Simulation summary

- Ca2SnO4 (I4/mmm): M06-SX unit cell volume 192.9 Å³, number of atoms in the cell 14
- AgFeSe₂ (Pna2₁): DFT-r2SCAN unit cell volume 385.4 Å³, number of formula units Z 4
- Zr5PS4 (Immm): DFT-r2SCAN volume of the unit cell (Z = 2) 364.8 Å³, volume per atom 18.24 Å³
- Hg₃S₂Te (Imm2): DFT (LDA) volume of the conventional unit cell (12 atoms) 330.3 Å³, volume per atom 27.52 Å³
- Zr₂AlC (R3m): DFT-r2SCAN unit cell volume (hexagonal axes) 208.7 Å³, number of formula units Z 3
- wurtsalt ZnZrN₂ (P3m1): DFT-r2SCAN volume of the unit cell 49.12 Å³, number of formula units Z 1, volume per atom 12.28 Å³
- KNa₃Mg₂Si₂S₈ (P422): r2SCAN+rVV10 unit cell volume 334.1 Å³, number of formula units Z 1, volume per atom 20.88 Å³
- Sc₂Pd₂Pb (P4/mbm): DFT-PBEsol cell volume V 189.9 Å³, number of formula units Z 2
- GeSiC₂ (R3m): PET-OMAD-S (machine-learned potential) unit cell volume (hexagonal axes) 133.2 Å³, number of formula units Z 3
- Ga₂GeSiO₇ (Cm): DFT-PBE unit-cell volume 252.4 Å³, number of formula units Z 2
- Ti₂CoSb (P2₁/m): HISS cell volume V (Z = 2) 132.7 Å³, volume per atom 16.58 Å³
- Sn5Si (P3m1): GFN1-xTB (tight binding) unit cell volume (Z = 1) 191.4 Å³, volume per atom 31.90 Å³
- Hf6NbBi2 (P-62m): DFT-r2SCAN conventional cell volume (9 atoms) 203.3 Å³
- InAlP₂ (P3m1): PET-MAD-S 1.6+D3(BJ) (machine-learned potential) cell volume 90.86 Å³, number of formula units Z 1
- GaAl₂P₃ (P3m1): PET-OMAD-S (machine-learned potential) cell volume V (Z = 1) 122.1 Å³, volume per atom 20.35 Å³
- LaPt2Si2 (P4/nmm): DFT-PBE unit cell volume 185.1 Å³, number of atoms in the cell 10, volume per atom 18.51 Å³
- BaCo₂Si (Pmmn): MACE-MPA-0 (machine-learned potential) unit-cell volume 164.0 Å³, number of atoms in the cell 8
- Mn₄GaP₈ (I4₁/a): DFT-PBE volume of the conventional unit cell (52 atoms) 770.1 Å³
- SrMgZn₂H₇F (Amm2): DFT-PBEsol volume of the unit cell 260.4 Å³, number of atoms in the cell 24
- ScB₂N₃ (R32): r2SCAN+D3(BJ) unit-cell volume (hexagonal axes, 36 atoms) 407.8 Å³, volume per atom 11.33 Å³
- Cu3ScS4 (Cmmm): DFT-PBEsol unit-cell volume (Z = 2) 242.7 Å³
- Cs₄SnPI₃ (P6̄m2): SevenNet-l3i5+D3(BJ) (machine-learned potential) cell volume (Z = 1) 488.4 Å³
- In₂GaP₃ (P3m1): DFT-PBEsol unit-cell volume 141.6 Å³, number of formula units Z 1, volume per atom 23.61 Å³
- indium selenide iodide (InSeI) (P6₃mc): r2SCAN+rVV10 cell volume 204.7 Å³, number of formula units Z 2